Simulation summary

[hybrid DFT (HSE06)] barium titanium oxide (space group P21/m, monoclinic): cell volume V (10 atoms) = 192.5 Å³
[r2SCAN+rVV10] Tl3Cu3Nb2S8 (space group C2): cell volume V = 759.0 Å³, number of atoms in the cell = 32
[r2SCAN+rVV10] Sc3InO6 (space group R3): cell volume V (hexagonal axes) = 356.1 Å³, number of formula units Z = 3, volume per atom = 11.87 Å³
[HSEsol] niobium dicarbide (space group P6/mmm, hexagonal): cell volume V = 25.79 Å³, number of formula units Z = 1
[DFT-PBEsol] Mn4Ga2GeC (space group P-3m1, trigonal): cell volume V = 96.75 Å³, number of atoms in the cell = 8, volume per atom = 12.09 Å³
[DFT-PBE] ZrTaSi4 (space group F222): cell volume V (24 atoms) = 373.5 Å³
[DFT (r2SCAN)] Cd7In3O2 (space group Cmmm, orthorhombic): cell volume V = 521.3 Å³, number of formula units Z = 2
[DFT-PBEsol] YScAlN3 (space group Imm2): cell volume V (12 atoms) = 137.3 Å³
[PET-OMAD-S+D3(BJ) (machine-learned potential)] TiGeO4 (space group I-4m2, tetragonal): cell volume V = 130.8 Å³, number of formula units Z = 2
[PET-MAD-S 1.6+D3(BJ) (machine-learned potential)] Ba3ZrHf2O9 (space group P4/mmm, tetragonal): cell volume V = 218.0 Å³, number of atoms in the cell = 15, volume per atom = 14.53 Å³
[DFT-PBEsol] Ca4Au2AsP (space group P2/m): cell volume V (8 atoms) = 206.9 Å³
[PET-OMAD-S+D3(BJ) (machine-learned potential)] Li2AsBiO6 (space group R3): cell volume V (hexagonal axes, 30 atoms) = 319.2 Å³
[AM05] B2 ZnY: cell volume V = 43.91 Å³, number of atoms in the cell = 2
[DFT (r2SCAN)] HfIr3 (space group Pm-3m, cubic): cell volume V (4 atoms) = 61.26 Å³, volume per atom = 15.31 Å³
[DFT (r2SCAN)] Nd2Ti3O9 (space group C2/c, monoclinic): cell volume V (56 atoms) = 689.9 Å³, volume per atom = 12.32 Å³
[DFT (LDA)] Fe2Co5Ni2Si (space group P4/mmm, tetragonal): cell volume V (Z = 1) = 98.12 Å³, volume per atom = 9.812 Å³
[SCAN] HfPd (space group Pmma, orthorhombic): cell volume V (Z = 2) = 70.50 Å³
[DFT-PBEsol] Pb2ZrNbO6 (space group P4mm, tetragonal): cell volume V (10 atoms) = 139.6 Å³
[SevenNet-l3i5 (machine-learned potential)] KAlHf2S5O (space group Amm2, orthorhombic): cell volume V (Z = 2) = 458.2 Å³, volume per atom = 22.91 Å³
[DFT-PBEsol] Hf2Ti2In (space group Immm, orthorhombic): cell volume V (10 atoms) = 195.0 Å³
[DFT (r2SCAN)] Ca7Pb2Ge7F48 (space group R3, rhombohedral): cell volume V (hexagonal axes, Z = 3) = 2803 Å³, volume per atom = 14.60 Å³
[DFT (r2SCAN)] Zr6FeSb2 (space group P-62m, hexagonal): cell volume V (Z = 1) = 191.2 Å³
[DFT-PBEsol] TaNbSe5 (space group P2/m, monoclinic): cell volume V (Z = 2) = 392.0 Å³, volume per atom = 28.00 Å³
[DFT (r2SCAN)] Ti6C5 (space group C2/m, monoclinic): cell volume V (Z = 2) = 244.2 Å³, volume per atom = 11.10 Å³
[HSE06+D3(BJ)] ZrSnS2Te2 (space group P3m1, trigonal): cell volume V = 151.4 Å³, number of atoms in the cell = 6, volume per atom = 25.24 Å³
[r2SCAN+rVV10] TiPtS2Te2 (space group P1, triclinic): cell volume V (6 atoms) = 136.9 Å³
[DFT (r2SCAN)] CuZnGa (space group P-62m, hexagonal): cell volume V = 124.6 Å³, number of atoms in the cell = 9
[PET-OMat-S (machine-learned potential)] AgAu2Sn (space group Cmc21): cell volume V = 327.8 Å³, number of atoms in the cell = 16, volume per atom = 20.49 Å³
[SevenNet-0 (machine-learned potential)] Ta6SnPb (space group F4132, cubic): cell volume V (64 atoms) = 1226 Å³
[hybrid DFT (HSE06)] Na4Li11Nb5O20 (space group P2/c, monoclinic): cell volume V = 797.6 Å³, number of formula units Z = 2
[r2SCAN+rVV10] KAcS2 (space group R-3m, rhombohedral): cell volume V (hexagonal axes) = 368.4 Å³, number of formula units Z = 3
[DFT (r2SCAN)] InAl2AsP2 (space group Cm): cell volume V (Z = 2) = 274.1 Å³